Calculations on 1T-vanadium(IV) telluride (space group P-3m1) with LDA yield a total spin moment per formula unit of 0.01 μB.
Calculations on NiZr₂Te₄ (space group C2/m) with r2SCAN (remark: the magnetic order is undecided) yield a total magnetic moment per formula unit of 0.32 Bohr magnetons.
With r²SCAN+U, we obtain for praseodymium cobaltate (space group R-3c) (remark: 4f moments left out) a magnetic moment of 0.00 μB/formula unit.
Calculations on MnFePdNi₅ (space group P4/mmm) with r2SCAN (remark: doubtful; another spin order may be lower) yield a total magnetic moment of 10.53 μB/formula unit.
Calculations on SmS2 (space group Pbcm) with rVV10 (remark: another spin order may be lower) yield a total spin moment of 4.71 μB per formula unit.
Calculations on Li2AlBTe4 (space group Pc) with B3LYP yield a total spin moment of 0.00 μB per formula unit.
With r2SCAN, we obtain for Cs₃Mg₂Cl₇ (space group I4/mmm) a total magnetic moment of 0.00 μB/formula unit.
With r2SCAN, we obtain for MgRhOsO₆ (space group P4₂nm) a total magnetic moment per formula unit of 0.00 Bohr magnetons.
Calculations on C1b MnPdSb with PBE yield a total magnetic moment per formula unit of 4.09 μB.
With r2SCAN, we obtain for K₂BeO₂ (space group P2₁/c) a magnetic moment of 0.00 μB/formula unit.
Calculations on ErPd₂Si (space group Pnma) with PBE (remark: 4f moments left out) yield a magnetic moment per formula unit of 0.00 μB.
With PBE, we obtain for GdPtBi (space group F-43m) (remark: other calculations of this phase find no net moment) a total spin moment of 6.99 μB per formula unit.
Calculations on MgRu₂Sn (space group Fm-3m) with r2SCAN (remark: the magnetic order is undecided) yield a total magnetization of 0.54 μB per formula unit.
With r2SCAN, we obtain for LiAcIrO₅ (space group C2/c) a total magnetic moment per formula unit of 0.00 μB.
Calculations on BaSr2TiS5 (space group I4/mcm) with r²SCAN+rVV10 yield a net magnetic moment of 0.00 μB per formula unit.
Calculations on Ba₂AgTaO₆ (space group I4/mmm) with r2SCAN yield a total magnetic moment per formula unit of 0.00 Bohr magnetons.
With r²SCAN+U, we obtain for LiBa₄IrW₂O₁₂ (space group P4/mmm) a total magnetic moment per formula unit of 0.00 Bohr magnetons.
Calculations on tetragonal perovskite monostrontium ruthenate (space group I4/mcm) with LDA yield a total spin moment of 1.32 μB/formula unit.
With r²SCAN+rVV10, we obtain for LaPdSi₃ (space group Cmmm) a total spin moment of 0.00 μB per formula unit.
With r2SCAN, we obtain for Ti₄CuAg₅ (space group Amm2) (remark: another spin order may be lower) a total spin moment per formula unit of 4.14 μB.
With r2SCAN, we obtain for Eu₂Ta₄WMoS₁₂ (space group Amm2) (remark: the magnetic order is undecided) a total magnetic moment per formula unit of 14.0 Bohr magnetons.
Calculations on NaMnAs (space group P4/nmm) with r2SCAN yield a net magnetic moment of 0.00 μB/formula unit.
Calculations on Mg₃GeN (space group Pm-3m) with r2SCAN yield a net magnetic moment of 0.22 μB per formula unit.
Calculations on iron trichloride (space group P6₃/mcm) with rev-vdW-DF2 (remark: other calculations of this phase find no net moment) yield a magnetic moment of 1.0 μB/formula unit.
Calculations on CrRuFe₂ (space group P4/mmm) with AM05+SOC (remark: doubtful) yield a total spin moment per formula unit of 1.58 μB.
With HSE06, we obtain for MnSc₂O₄ (space group Fd-3m) a net moment per formula unit of 0.00 μB.
With HSE06, we obtain for SrYbBe₄N₄ (space group I422) a magnetic moment per formula unit of 0.00 μB.
Calculations on YThSbTe (space group R3m) with r2SCAN yield a magnetic moment per formula unit of 0.00 μB.
Calculations on Mg₂Ti₃Ag (space group P4/mmm) with PBEsol+SOC (remark: another spin order may be lower) yield a total spin moment of 1.39 μB per formula unit.
Calculations on Ni₃Bi₂Se₂ (space group R-3c) with r2SCAN yield a net magnetic moment of 0.00 μB per formula unit.
With r2SCAN, we obtain for GaZr4Sn3Te2S2 (space group P-42m) a net moment of 0.00 μB/formula unit.
Calculations on NiCoTe₂ (space group P-4m2) with r²SCAN+rVV10 yield a magnetic moment of 0.00 μB/formula unit.